trigonal Ga₂Pt₂MgSr (P-3m1)
functional: r2SCAN
N(EF) including spin-orbit coupling: 0.37 per eV per atom